1. cubic NiZn₂Zr (space group F4̄3m): r2SCAN resistivity at 300 K of a square wire 8 nm wide in r2SCAN 69.3 μΩ cm